DFT results

r²SCAN run on Cd₃Ga₄MoO₁₂ in Ia3̄, No. 206 finished: volume of the conventional unit cell (160 atoms) = 1883 Å³